Ag4Au3In2 (C2/m) | r2SCAN (remark: metallic, and in good metals electrons carry most of the heat) | bulk over shear modulus 4.84 | longitudinal sound speed 3.28 km/s | transverse sound speed 1.32 km/s | mean sound speed 1.50 km/s | Debye temperature 169 K | minimum lattice thermal conductivity 0.48 W/(m K)
Au3Hg (P6_3/mmc) | r2SCAN | root-mean-square Fermi velocity 12.44 10⁵ m/s | plasma frequency along a 7.36 eV | plasma frequency along b 7.36 eV | plasma frequency along c 8.87 eV